Formula, Symmetry, Method, Result
Li3NaSe2, P-4m2, PBEsol+D3, cell volume 114.6 Å³; number of formula units Z 1; volume per atom 19.10 Å³
TaWMoAl, F-43m, EAM (force field), volume of the unit cell 270.9 Å³; number of formula units Z 4
MnPbMg2O6, R3, PBEsol+U, volume of the unit cell (hexagonal axes) 325.4 Å³; number of atoms in the cell 30; volume per atom 10.85 Å³
Al4Rh2Ru, Cmmm, DFT-PBEsol, volume of the unit cell (Z = 2) 204.1 Å³